ordered Mg0.4Cd0.6S0.8Se0.2 [Imm2], +0.75% biaxial strain in the (001) plane by PET-OMAD-S (machine-learned potential) => energy relative to the unstrained cell 0.364 meV/atom, mean in-plane stress, positive in tension 0.317 GPa
Cu2HgSiSe4 [I-42m], -1.5% biaxial strain in the (001) plane by PBEsol+D3(BJ) => energy relative to the unstrained cell 2.171 meV/atom, mean in-plane stress, positive in tension -1.075 GPa
BaBiO2I [I4mm], +6.75% shear strain between [100] and [001] by PBEsol => energy relative to the unstrained cell 5.181 meV/atom, shear stress 1.020 GPa
ordered W0.5Mo0.5S1.5Se0.5, freestanding sheet, -1% uniaxial strain in its plane, at right angles to a shortest lattice vector by GFN1-xTB (tight binding) => energy relative to the unstrained cell 0.903 meV/atom, uniaxial stress, positive in tension -0.962 N/m
Sb2S2Se [R-3m], -2.25% biaxial strain in the (0001) plane, other dimensions held by r2SCAN+rVV10 (remark: doubtful) => energy relative to the unstrained cell 10.99 meV/atom
cesium lead indium chloride (CsPbInCl6) [P312], -1.6% uniaxial strain along [11-20] by MACE-MPA-0 (machine-learned potential) => energy relative to the unstrained cell 0.359 meV/atom, uniaxial stress, positive in tension -0.173 GPa
boron nitride [P-6m2], +3% uniaxial strain along [1-100] by rev-vdW-DF2 => energy relative to the unstrained cell 19.93 meV/atom, uniaxial stress, positive in tension 23.99 GPa
ordered W0.25Mo0.75Se2 [P-6m2], -0.75% uniaxial strain along [11-20] by PET-OMAD-S+D3(BJ) (machine-learned potential) => energy relative to the unstrained cell 0.595 meV/atom, uniaxial stress, positive in tension -1.372 GPa